Simulation summary

r²SCAN run on Y4Cu2ZnAl [R-3m] finished: electric field gradient Vzz at Cu = 0.17 ×10²¹ V/m², EFG asymmetry parameter η at the Cu site = 0.00, absolute value of the nuclear quadrupole coupling constant of copper = 0.911 MHz, highest-frequency Cu NQR line = 0.456 MHz, electric field gradient Vzz at Zn = 1.23 ×10²¹ V/m², EFG asymmetry parameter η at the Zn site = 0.00
r²SCAN run on Ca2RuP4 [P21/c] finished: electric field gradient Vzz at Ca = 1.61 ×10²¹ V/m², EFG asymmetry parameter η at the Ca site = 0.72, absolute value of the nuclear quadrupole coupling constant of calcium = 1.59 MHz, highest-frequency Ca NQR line = 0.322 MHz, electric field gradient Vzz at Ru = 12.2 ×10²¹ V/m², EFG asymmetry parameter η at the Ru site = 0.15
r²SCAN run on YRu2Sb2 [I4/mmm] finished: electric field gradient Vzz at Sb = 13.8 ×10²¹ V/m², EFG asymmetry parameter η at the Sb site = 0.00, absolute value of the nuclear quadrupole coupling constant of antimony = 181 MHz, highest-frequency Sb NQR line = 54.4 MHz
r²SCAN run on LaNb3O9 [C2/m] finished: electric field gradient Vzz at La = -3.35 ×10²¹ V/m², EFG asymmetry parameter η at the La site = 0.57, absolute value of the nuclear quadrupole coupling constant of lanthanum = 16.7 MHz, highest-frequency La NQR line = 3.46 MHz